DFT results

When NaAgS (P4222, #93) is calculated with r2SCAN, the conventional cell volume (12 atoms) is 280.0 Å³ and the volume per atom is 23.33 Å³.

When Rb2LiTaTe4 (Fddd, #70) is calculated with r²SCAN+rVV10, the conventional cell volume is 2436 Å³, the number of atoms in the cell is 64 and the volume per atom is 38.06 Å³.

When InBN2 (Pmma) is calculated with rVV10, the conventional cell volume is 105.4 Å³, the number of atoms in the cell is 8 and the volume per atom is 13.17 Å³.

We ran r2SCAN on Hf3FeRh2 (P4/mmm, #123) (remark: doubtful) and found that its conventional cell volume (6 atoms) is 101.3 Å³.

We ran r2SCAN on Lu3HfV4O12 (P21/m, #11) and found that its conventional cell volume is 433.6 Å³ and its number of formula units Z is 2.

We ran r²SCAN+rVV10 on Ti5AlC3H (R3m) and found that its conventional cell volume (hexagonal axes, Z = 3) is 349.8 Å³.

We ran AM05 on cubic BAs (F-43m) and found that its conventional cell volume (Z = 4) is 108.9 Å³.

We ran PW91 on CaIn (Pm-3m, #221) and found that its conventional cell volume (Z = 1) is 58.43 Å³.

We ran SevenNet-l3i5 (machine-learned potential) on TlBiCl4 (Cmmm, #65) and found that its conventional cell volume is 447.9 Å³ and its number of atoms in the cell is 12.

When CuAl6 (C2/m, #12) is calculated with PBEsol, the conventional cell volume (14 atoms) is 216.2 Å³ and the volume per atom is 15.44 Å³.

We ran r2SCAN on Zn3InAlO6 (R3m, #160) and found that its conventional cell volume (hexagonal axes, 33 atoms) is 377.8 Å³ and its volume per atom is 11.45 Å³.

We ran r2SCAN on SrMgTi2O6 (I4mm, #107) and found that its conventional cell volume (Z = 2) is 253.5 Å³.